First-principles data

In7AlAs8 (F-43m, #216), As_Al / r2SCAN+rVV10 with HSE06 band edges (remark: further charges may be stable) / zero phonon line (hole capture at charge 0) 0.39 eV / relaxation energy (hole capture at charge 0) 0.13 eV / mean phonon energy (hole capture at charge 0) 19 meV / lower bound on the Huang Rhys factor (hole capture at charge 0) 6.6 / classical barrier to nonradiative capture (hole capture at charge 0) 0.14 eV / emission peak if radiative (hole capture at charge 0) 0.27 eV
RbDyS2 (R-3m), Dy on Rb's site / r2SCAN+rVV10 with HSE06 band edges (remark: further charges may be stable) / zero phonon line (hole capture at charge +1) 2.69 eV
M-fergusonite lutetium niobate, N_O, at (0.25, 0.03, 0.79), Wyckoff 8f / r2SCAN with HSE06 band edges / zero phonon line (electron capture at charge 0) 3.43 eV / relaxation energy (electron capture at charge 0) 1.10 eV / mean phonon energy (electron capture at charge 0) 57 meV / lower bound on the Huang Rhys factor (electron capture at charge 0) 19.2 / classical barrier to nonradiative capture (electron capture at charge 0) 1.23 eV / emission peak if radiative (electron capture at charge 0) 2.32 eV
CuAlGeS4 (I-4, #82), N_S / r2SCAN with HSE06 band edges / zero phonon line (electron capture at charge 0) 1.80 eV / relaxation energy (electron capture at charge 0) 0.23 eV / mean phonon energy (electron capture at charge 0) 55 meV / lower bound on the Huang Rhys factor (electron capture at charge 0) 4.1 / classical barrier to nonradiative capture (electron capture at charge 0) 2.74 eV / emission peak if radiative (electron capture at charge 0) 1.58 eV
SrMg2Sb2 (P-3m1, #164), Sb_i / r2SCAN+rVV10 with HSE06 band edges (remark: further charges may be stable) / zero phonon line (hole capture at charge 0) 0.87 eV / relaxation energy (hole capture at charge 0) 0.37 eV / mean phonon energy (hole capture at charge 0) 20 meV / lower bound on the Huang Rhys factor (hole capture at charge 0) 19.0 / classical barrier to nonradiative capture (hole capture at charge 0) 0.17 eV / emission peak if radiative (hole capture at charge 0) 0.50 eV
NaVO2F2 (P21, #4), F_i / r2SCAN with HSE06 band edges / zero phonon line (electron capture at charge 0) 2.28 eV / classical barrier to nonradiative capture (electron capture at charge 0) 0.03 eV
cubic cadmium telluride, Te_i / r2SCAN+rVV10 with HSE06 band edges / zero phonon line (electron capture at charge +1) 1.21 eV / relaxation energy (electron capture at charge +1) 0.17 eV / mean phonon energy (electron capture at charge +1) 15 meV / lower bound on the Huang Rhys factor (electron capture at charge +1) 11.5 / classical barrier to nonradiative capture (electron capture at charge +1) 1.64 eV / emission peak if radiative (electron capture at charge +1) 1.05 eV
Mg2ZnSe2S (Cmc21, #36), Er_Zn / r2SCAN with HSE06 band edges (remark: further charges may be stable) / zero phonon line (hole capture at charge 0) 3.31 eV / relaxation energy (hole capture at charge 0) 0.80 eV / mean phonon energy (hole capture at charge 0) 26 meV / lower bound on the Huang Rhys factor (hole capture at charge 0) 30.7 / classical barrier to nonradiative capture (hole capture at charge 0) 1.95 eV / emission peak if radiative (hole capture at charge 0) 2.50 eV
PbSb2O6-type calcium metaantimonate (P-31m, #162), Fe_Sb / r2SCAN with HSE06 band edges (remark: further charges may be stable) / zero phonon line (hole capture at charge -1) 2.97 eV / relaxation energy (hole capture at charge -1) 0.69 eV / mean phonon energy (hole capture at charge -1) 64 meV / lower bound on the Huang Rhys factor (hole capture at charge -1) 10.7 / classical barrier to nonradiative capture (hole capture at charge -1) 1.90 eV / emission peak if radiative (hole capture at charge -1) 2.28 eV
Hf3O3N2 (Cm, #8), Cl_O, position 2a, x/a = 0.81, y/b = 0, z/c = 0.32 / r2SCAN with HSE06 band edges / zero phonon line (hole capture at charge 0) 3.54 eV / relaxation energy (hole capture at charge 0) 0.97 eV / mean phonon energy (hole capture at charge 0) 44 meV / lower bound on the Huang Rhys factor (hole capture at charge 0) 21.9 / classical barrier to nonradiative capture (hole capture at charge 0) 1.69 eV / emission peak if radiative (hole capture at charge 0) 2.57 eV
HgZnTe2 (P-4m2), interstitial Hg / r2SCAN+rVV10 with HSE06 band edges (remark: further charges may be stable) / zero phonon line (hole capture at charge 0) 0.57 eV / relaxation energy (hole capture at charge 0) 0.22 eV / mean phonon energy (hole capture at charge 0) 17 meV / lower bound on the Huang Rhys factor (hole capture at charge 0) 13.4 / classical barrier to nonradiative capture (hole capture at charge 0) 0.14 eV / emission peak if radiative (hole capture at charge 0) 0.35 eV
ScAlCO (P63mc, #186), Zr_Sc / r2SCAN with HSE06 band edges (remark: further charges may be stable) / zero phonon line (hole capture at charge 0) 1.81 eV / relaxation energy (hole capture at charge 0) 0.24 eV / emission peak if radiative (hole capture at charge 0) 1.57 eV / emission width at 300 K (hole capture at charge 0) 0.26 eV